Computed values

* Pa2Os2In (P4/mbm): r²SCAN atomic volume 21 Å3/atom
* YPtAuZn (R3m): r²SCAN ε_2^inter(0.5 eV) 69, ε_2^inter(0.75 eV) 45, ε_2^inter(1 eV) 26, ε_2^inter(1.25 eV) 18, ε_2^inter(1.5 eV) 15, ε_2^inter(2 eV) 11
* LaRhSi2 (Cmcm, #63): r²SCAN intensity reflection coefficient at 450 nm 43 %, intensity reflection coefficient at 550 nm 47 %, intensity reflection coefficient at 633 nm 49 %, intensity reflection coefficient at 650 nm 49 %
* Ti5NiPd4 (P4/mmm, #123): r²SCAN Ti–Ni nearest-neighbor distance 2.60 Å, Ti–Pd nearest-neighbor distance 2.78 Å
* Zr2Ni2Cu (Immm, #71): r²SCAN (remark: metallic, and in good metals electrons carry most of the heat) bulk-to-shear modulus ratio 3.06, longitudinal wave velocity 5.32 km/s, transverse elastic wave velocity v_t 2.54 km/s, average sound speed v_avg 2.85 km/s, Debye temperature 341 K, κ_min 0.93 W/(m K)
* defect chalcopyrite CdAl2Te4 (I-4, #82), V_{Al} defect, Wyckoff site 2b, x = 0, y = 0, z = 0.5, growth conditions minimizing the defect formation energy: r2SCAN+rVV10 with HSE06 band edges (remark: further charges may be stable) formation energy for E_F in the middle of the band gap 1.58 eV
* LiNbO3-type NiTiO3: r2SCAN+U square root of the per-axis mean-square displacement (MSD) of Ni at 298 K 0.065 Å, square root of the per-axis mean-square displacement (MSD) of Ti at 298 K 0.060 Å, square root of the per-axis mean-square displacement (MSD) of O at 298 K 0.071 Å
* rhombohedral InSe (0001) grown on GdTaO4 (010): r2SCAN+rVV10 ideal work of separation (W_sep) 0.328 J m⁻², shortest interfacial contact distance 3.00 Å, interfacial dipole shift -0.297 eV